Computed values

KRbCoF6 in F-43m / GGA-PBEsol (remark: doubtful) / energy of mixing from Rb2CoF6 and K2CoF6 in the Fm-3m structure: 3.844 meV/atom